Simulation summary

Cr2TiV2 (space group Cmcm, No. 63) was studied in r²SCAN, where its formation energy equals 0.06 eV per atom.